Simulation summary

formula	space group	functional	cell volume V [Å³]	number of atoms in the cell
Ga₄N₂PSb	Cm	DFT-PBEsol	297.9	16